{"formula": "Nb6MgO16", "sg": "Pm", "xc": "r2SCAN", "unit-cell volume [Å³]": 271.6, "number of atoms in the cell": 23}
{"formula": "NaGe5", "sg": "P-421m", "xc": "r2SCAN", "unit-cell volume [Å³]": 247.7, "number of formula units Z": 2}
{"formula": "SnBr3", "sg": "C2/m", "xc": "LDA", "unit-cell volume [Å³]": 571.6, "number of formula units Z": 4}
{"formula": "Zn2PbSiN4", "sg": "Pmn21", "xc": "HSE06", "unit-cell volume [Å³]": 194.9, "number of atoms in the cell": 16}
{"formula": "ZnZrMg", "sg": "P4/nmm", "xc": "HSE06", "unit-cell volume [Å³]": 119.0, "number of formula units Z": 2}
{"formula": "PdMgLi2F6", "sg": "P1", "xc": "r2SCAN", "unit-cell volume [Å³]": 113.1, "number of formula units Z": 1}
{"formula": "MoInZnNaN4", "sg": "Pc", "xc": "HSE06", "unit-cell volume [Å³]": 224.6, "number of formula units Z": 2}
{"formula": "quartz (SiO2)", "sg": "P3221", "xc": "r2SCAN", "unit-cell volume (Z = 3) [Å³]": 113.9}
{"formula": "Be2LaH7", "sg": "P21", "xc": "PBEsol", "unit-cell volume (Z = 2) [Å³]": 190.4}
{"formula": "Sn2BaTeSe2", "sg": "P-3m1", "xc": "r²SCAN+rVV10", "unit-cell volume (12 atoms) [Å³]": 378.6}
{"formula": "EuSrLi2F6", "sg": "R32", "xc": "r2SCAN", "unit-cell volume (hexagonal axes, Z = 3) [Å³]": 342.0}
{"formula": "Ba3SrNi4Si4", "sg": "I4mm", "xc": "r2SCAN", "unit-cell volume [Å³]": 631.0, "number of formula units Z": 2}
{"formula": "Bi2GaHf6", "sg": "P-62m", "xc": "r2SCAN", "unit-cell volume (9 atoms) [Å³]": 197.5, "volume per atom [Å³]": 21.94}
{"formula": "BeS", "sg": "Cc", "xc": "r2SCAN", "unit-cell volume [Å³]": 2448, "number of formula units Z": 80}
{"formula": "AgH4WNO4", "sg": "I-4", "xc": "r²SCAN+D3(BJ)", "unit-cell volume (Z = 2) [Å³]": 278.1}
{"formula": "Ga5Ir3Ac2", "sg": "Ibam", "xc": "r2SCAN", "unit-cell volume (Z = 4) [Å³]": 794.4, "volume per atom [Å³]": 19.86}